Mg4PdCu (space group No. 97) was studied in r2SCAN meta-GGA, where its lowest optical phonon at the zone centre (negative if imaginary) equals 122.0 cm⁻¹.

Within DFT (PBEsol), ZnPdAu6 (space group No. 139) (cell parameters taken from CdPdAu6) is found to have a lowest optical phonon at the zone centre (negative if imaginary) of 46.99 cm⁻¹.